DFT results

cubic double perovskite BYNO / r2SCAN / bulk modulus divided by modulus of rigidity 1.75 / longitudinal wave speed c_L 6.57 km s⁻¹ / sound velocity v_T (shear mode) 3.74 km s⁻¹ / Debye sound velocity v_D 4.16 km s⁻¹ / θ_D 501 K / minimum lattice thermal conductivity 1.3 W/(m·K)
rhombohedral Sc2TiVO6 (R3) / AM05 (remark: not the ground state) / theoretical largest energy gap near the Fermi level 0.342 eV / theoretical HOMO-LUMO gap 0.342 eV
ReNi7 (Fm-3m) / SevenNet-0 (machine-learned potential) / formation enthalpy 0.0 eV per atom
monoclinic Ca2Mg6Zn (C2/m) / r2SCAN / formation enthalpy 0.0 eV per atom
CaCu2S2 (P-3m1), Co on Cu's site / r2SCAN with HSE06 band edges (remark: further charges may be stable) / zero-phonon line (ZPL) for electron capture at q = +1 1.62 eV / relaxation energy E_rel (electron capture, initial charge +1) 0.21 eV / mean phonon energy of the q → q − 1 electron-capture transition with q = +1 31 meV / Huang–Rhys factor (lower bound) for electron capture in the +1 charge state 6.7 / classical energy barrier to non-radiative electron capture by the defect in charge state +1 2.35 eV / free-to-bound emission peak (radiative electron capture, initial q = +1) 1.41 eV
monoclinic Co4NiPt4Cu (Cm), at a pressure of 3 GPa / HSE12s / average DOS within approximately ±0.2 eV of the Fermi level 0.320 states/eV per atom / electron spin polarization in an energy window around E_F -21.13 % / largest single-site spin moment (m_max) 2.499 Bohr magnetons
trigonal Zr2Sn3S6Se4 (P3m1) / r2SCAN+D3(BJ) / direction-averaged hole mass m_h (harmonic mean) 0.353 m0
orthorhombic Sr2ScGaO5 / r2SCAN / bulk modulus divided by modulus of rigidity 1.93 / longitudinal wave speed c_L 6.56 km s⁻¹ / sound velocity v_T (shear mode) 3.63 km s⁻¹ / Debye sound velocity v_D 4.04 km s⁻¹ / θ_D 497 K / minimum lattice thermal conductivity 1.3 W/(m·K)
(010) monoclinic ScZr5N6 surface (C2/m), thickness t = 4.8 Å / r2SCAN / E_vac − E_F 2.9 eV
tetragonal Ti3V2CN4 (I4mm), neutral point defect Vac_V (next to 6 N), 50-atom supercell / HSE03 / average DOS within approximately ±0.4 eV of the Fermi level 0.375 states/eV per atom
12R-Ba4ZrRu3O12 / r2SCAN / net magnetic moment μ 0.0 μB per atom
Ca3Pd4Ge4 (Immm) / r2SCAN / L* (CIELAB colour) 79 / a* coordinate in CIELAB color space -2 / b* 5 / CIE 1976 a,b chroma 6